{"formula": "CoNi", "sg": "Fd-3m", "xc": "PBEsol", "total spin moment [μB/formula unit]": 2.26}